DFT results

C₁₄H₁₂CoN₈ (P-1); r2SCAN+rVV10; N_V (300 K): 4.7e+20 cm^-3; energy separation to the next valence band of the same spin: 0.04 eV; splitting between the highest spin-up and highest spin-down valence states: 0.08 eV